First-principles data

- CuLuS2 [Cm, No. 8]: r²SCAN density 6.39 g/cm³, energy above competing phases 8 meV/atom, cohesive energy 5.08 eV/atom
- O3Zr2 [Pnma, No. 62]: GGA-PBE volume 11.3 Å³ per atom